- PdAu2Al6 in No. 71: DFT (r2SCAN) stiffness matrix element C11 180 GPa, stiffness matrix element C12 97.2 GPa, stiffness matrix element C13 76.9 GPa, stiffness matrix element C22 161 GPa, stiffness matrix element C23 97.4 GPa, stiffness matrix element C33 180 GPa
- Y2Ir3Ga in No. 194: DFT (r2SCAN) stiffness matrix element C11 306 GPa, stiffness matrix element C12 109 GPa, stiffness matrix element C13 116 GPa, stiffness matrix element C33 288 GPa, stiffness matrix element C44 47.7 GPa
- Cd4BeSe5 in I-4: r2SCAN+rVV10 stiffness matrix element C16 7.7 GPa
- CaSi2O5 in No. 2: DFT (r2SCAN) stiffness matrix element C11 175 GPa, stiffness matrix element C12 72.3 GPa, stiffness matrix element C13 68.1 GPa, stiffness matrix element C22 327 GPa, stiffness matrix element C23 143 GPa, stiffness matrix element C33 303 GPa
- Hf2ON2 in No. 1: DFT (r2SCAN) stiffness matrix element C45 6.8 GPa, stiffness matrix element C46 0.0 GPa, stiffness matrix element C56 0.0 GPa
- Y3ZrAs4 in No. 65: DFT (r2SCAN) stiffness matrix element C44 48.1 GPa, stiffness matrix element C55 94.4 GPa, stiffness matrix element C66 48.3 GPa
- Cs2LiAl3F12 in No. 166: DFT (r2SCAN) stiffness matrix element C11 137 GPa, stiffness matrix element C12 41.8 GPa, stiffness matrix element C13 26.2 GPa, stiffness matrix element C33 83.4 GPa, stiffness matrix element C44 23.8 GPa, stiffness matrix element C14 -6.3 GPa
- sodium pentafluoroantimonate (Na2SbF5) in No. 19: DFT (r2SCAN) stiffness matrix element C44 10.2 GPa, stiffness matrix element C55 13.5 GPa, stiffness matrix element C66 15.2 GPa